Calculated properties

formula & space group & functional & result \\
\hline
Ruddlesden–Popper Cs$_2$CdCl$_4$ & I4/mmm, #139 & optB88-vdW & conventional cell volume (14 atoms) 468.8 Å³ \\
LaYLu$_2$O$_6$ & Pm, #6 & revTPSS & conventional cell volume 132.8 Å³; number of atoms in the cell 10 \\
TaCoAl & Cmmm & DFT-PBE & conventional cell volume 172.1 Å³; number of atoms in the cell 12 \\
MgZn2-type W$_2$Ni$_3$Si & - & DFT (r2SCAN) & conventional cell volume 144.2 Å³; number of formula units Z 2 \\
Rb$_2$ZrBr$_6$ & Fm$\bar{3}$m, #225 & r²SCAN+rVV10 & conventional cell volume (36 atoms) 1190 Å³ \\
Zr3Ta5Si8 & Pm & PET-MAD-S 1.6 (machine-learned potential) & conventional cell volume (Z = 1) 253.8 Å³; volume per atom 15.86 Å³ \\
TaRu$_2$ & Pnma, #62 & r²SCAN+rVV10 & conventional cell volume 178.8 Å³; number of formula units Z 4; volume per atom 14.90 Å³ \\
TaPtGe & P4/nmm, #129 & DFT-PBE & conventional cell volume (Z = 2) 104.2 Å³; volume per atom 17.36 Å³ \\
DySe & Fm-3m & DFT (r2SCAN) & conventional cell volume (8 atoms) 188.3 Å³; volume per atom 23.54 Å³ \\
β-BeO & - & DFT (r2SCAN) & conventional cell volume (8 atoms) 57.12 Å³; volume per atom 7.140 Å³ \\
YSc3AlN5 & Cm & MS2 & conventional cell volume 230.6 Å³; number of formula units Z 2 \\
Sn$_4$S$_6$SeTe & P3m1, #156 & SCAN+rVV10 & conventional cell volume 294.2 Å³; number of formula units Z 1 \\
Mg$_2$Zn$_3$Se$_5$ & Imm2, #44 & hybrid DFT (HSE06) & conventional cell volume 486.8 Å³; number of formula units Z 2 \\
Ca$_2$AgSi & Amm2, #38 & DFT-PBE & conventional cell volume 203.7 Å³; number of formula units Z 2 \\
NbVB$_2$C & R3m, #160 & DFT-PBEsol & conventional cell volume (hexagonal axes) 135.2 Å³; number of atoms in the cell 15; volume per atom 9.010 Å³ \\
Ca$_2$La$_4$Sn$_2$AsN & I4/mmm, #139 & SevenNet-l3i5 (machine-learned potential) & conventional cell volume 599.8 Å³; number of formula units Z 2 \\
Ge$_2$Mg$_2$STe$_3$ & P4/mmm, #123 & SevenNet-0 (machine-learned potential) & conventional cell volume 204.0 Å³; number of formula units Z 1 \\
zinc-blende CuBr & - & DFT-PBEsol & conventional cell volume 174.6 Å³; number of atoms in the cell 8 \\
AgPd & I41/amd & WC & conventional cell volume 125.6 Å³; number of atoms in the cell 8 \\
In$_2$Al$_3$AsBi$_4$ & R3m, #160 & HISS & conventional cell volume (hexagonal axes, 30 atoms) 957.2 Å³; volume per atom 31.91 Å³ \\
CoPS$_3$ & C2/m, #12 & vdW-DF3-opt2 & conventional cell volume (Z = 4) 344.8 Å³ \\
Mn2Ru3Pt2Ni3 & P4/mmm & PET-OMat-S (machine-learned potential) & conventional cell volume (10 atoms) 132.8 Å³ \\
TiO2 & P6222 & SevenNet-0 (machine-learned potential) & conventional cell volume 181.2 Å³; number of atoms in the cell 9 \\
Lu$_6$IrO$_{12}$ & R$\bar{3}$, #148 & DFT (r2SCAN) & conventional cell volume (hexagonal axes, 57 atoms) 725.3 Å³ \\
NiGeAs & Pmn21 & DFT (r2SCAN) & conventional cell volume (Z = 2) 93.78 Å³; volume per atom 15.63 Å³ \\
AgMnTaS$_4$ & Imma, #74 & DFT (r2SCAN) & conventional cell volume (Z = 4) 573.7 Å³ \\
La$_2$Pd$_2$Al$_3$ & C2/m, #12 & DFT (r2SCAN) & conventional cell volume (Z = 2) 302.5 Å³ \\
Mn$_2$FeNbO$_6$ & R3, #146 & DFT (r2SCAN) & conventional cell volume (hexagonal axes, 30 atoms) 331.8 Å³ \\
Mn$_2$Ge & P6$_3$/mmc, #194 & r²SCAN+rVV10 & conventional cell volume (Z = 2) 81.31 Å³ \\
CsPb$_2$MnCl$_8$ & P$\bar{1}$, #2 & r²SCAN+U+rVV10 & conventional cell volume (Z = 1) 343.7 Å³ \\
KNi4Sc16Ge4Te16 & P-6m2 & r²SCAN+rVV10 & conventional cell volume 1081 Å³; number of formula units Z 1 \\
IrPtO$_4$ & Cmmm, #65 & HSEsol & conventional cell volume (12 atoms) 124.5 Å³ \\